DFT results

Crystal, Space group, System, Functional, Result, experiment
C2/m Lu2Si2O7(110) on R-3c IrF3(11-20), -, -, r2SCAN+rVV10 with HSE06 band edges, valence-band edge of Lu₂Si₂O₇ above that of IrF₃ -1.85 eV; conduction-band edge of Lu₂Si₂O₇ above that of IrF₃ 1.65 eV, -
Ta5 W1, C2/m, -, r2SCAN+rVV10, magnetization M 0.00 μB/atom, -
Er1 K4 Se8 Tb3, R3̄m, -, r2SCAN+rVV10, volume per atom 28.5 A^3/atom, -
La2 Na1 O6 Ru1, P2₁/c, -, r2SCAN, separation of the two highest valence bands in the VBM spin channel 0.07 eV, -
TaSi2, Fddd, -, r2SCAN, density ρ 9.017 g/cc; average nearest-neighbor distance 2.532 angstrom; a-axis lattice constant 4.768 angstrom; cell length b 8.512 angstrom; cell parameter along the c axis 8.608 angstrom; avg. distance from Ta to its 10 NNs 2.719 angstrom, TaSi2 (P6222): density = 9.14 g/cm³ (given as specific gravity)
Na1 O2 Pr1, I4₁/amd, at 600 K, r2SCAN, size of cubic forces relative to harmonic forces in per cent for classical thermal motion 25; 100 × τ_4ph⁻¹/τ_total⁻¹ for heat-carrying modes 26; tunnelling contribution as a percentage of thermal conductivity 16, -
Ba2Ag2SeSF2, P4mm, -, r2SCAN, band-gap shift per unit pressure 49.6 meV/GPa; calculated band gap volume deformation potential -2.72 eV; calculated derivative of the smallest direct gap with respect to ln V -2.72 eV; K 54.9 GPa, -
H1 I1 Se1 Zr1, R3m, -, r2SCAN+rVV10, shear elastic modulus 26.1 GPa; Young's modulus E 64.9 GPa; Poisson's ratio ν 0.24; density ρ 5.94 g/cc; K 34.6 GPa; elastic anisotropy index Aᵁ 4.3, -
O6 Sn1 Te1 Tl2, P3̄1c, -, r2SCAN + SOC, r2SCAN E_g w/ SOC 2.43 eV, -
Aurivillius-phase Bi₂W₂O₉, Pbcn, at 300 K, r2SCAN, median phonon MFP for thermal transport 3.8 nm; median v_g of heat-carrying phonons 1.9 km s⁻¹; median relaxation time of heat-carrying phonons 2.4 ps, -
Lu1 P2 Rb3, Ibam, -, HSE06, calculated VBM–CBM gap 1.46 eV, -
Y2CoCuAl4, Amm2, -, r2SCAN, reflectance (λ = 450 nm) 52 %; reflectance (λ = 550 nm) 53 %; reflectance (λ = 633 nm) 54 %; reflectance (λ = 650 nm) 55 %, -